DFT results

formula  space group  functional  average electron effective mass [m0]
Ca₃Ga₂Sn₂SiO₁₂  I4₁/acd, no. 142  r2SCAN  0.38